{"compound": "Sc₂MgPd₄In", "space_group": "P4/mmm, #123", "method": "r2SCAN", "real part of the relative permittivity at 633 nm": -1.9, "dielectric loss factor ε″ at 633 nm wavelength": 6.7}
{"compound": "LaAu₂GaAl", "space_group": "I4̄m2, #119", "method": "r2SCAN", "real part of the relative permittivity at 633 nm": -5.9, "dielectric loss factor ε″ at 633 nm wavelength": 20}
{"compound": "Na₂CaZnBi₂", "space_group": "Pmc2₁, #26", "method": "r2SCAN+rVV10", "real part of the relative permittivity at 633 nm": 19, "dielectric loss factor ε″ at 633 nm wavelength": 11}
{"compound": "PdPtCu", "space_group": "I4mm, #107", "method": "r2SCAN", "real part of the relative permittivity at 633 nm": -15, "dielectric loss factor ε″ at 633 nm wavelength": 19}
{"compound": "Ni₉Ge₂Si", "space_group": "P4/mmm, #123", "method": "r2SCAN", "real part of the relative permittivity at 633 nm": -16, "dielectric loss factor ε″ at 633 nm wavelength": 31}
{"compound": "NbMn₂Ni₉", "space_group": "P4/mmm, #123", "method": "r2SCAN", "real part of the relative permittivity at 633 nm": 3.6, "dielectric loss factor ε″ at 633 nm wavelength": 32}
{"compound": "BaPtIn₄", "space_group": "Pmma, #51", "method": "r2SCAN", "real part of the relative permittivity at 633 nm": -6.0, "dielectric loss factor ε″ at 633 nm wavelength": 25}
{"compound": "Ca3Au2Bi", "space_group": "P-3m1", "method": "r2SCAN", "real part of the relative permittivity at 633 nm": -5.3, "dielectric loss factor ε″ at 633 nm wavelength": 18}
{"compound": "Ba₃Au₂Ge₂", "space_group": "Immm, #71", "method": "r2SCAN", "real part of the relative permittivity at 633 nm": 4.2, "dielectric loss factor ε″ at 633 nm wavelength": 12}
{"compound": "Nb₁₂PtAu₃", "space_group": "Pmmm, #47", "method": "r2SCAN", "real part of the relative permittivity at 633 nm": -6.4, "dielectric loss factor ε″ at 633 nm wavelength": 32}
{"compound": "U2Co3Si", "space_group": "P63/mmc", "method": "r2SCAN", "real part of the relative permittivity at 633 nm": 2.2, "dielectric loss factor ε″ at 633 nm wavelength": 39}
{"compound": "Ti₃Nb₂Si₄", "space_group": "P2₁/c, #14", "method": "r2SCAN", "real part of the relative permittivity at 633 nm": -0.68, "dielectric loss factor ε″ at 633 nm wavelength": 20}